Calculated properties

| Compound | System | Functional | Substitutional energy [eV] |
|---|---|---|---|
| luzonite Cu₃AsS₄ | Fe_Cu (site 1 of 2), 1 out of 12 | r2SCAN | 0.02 |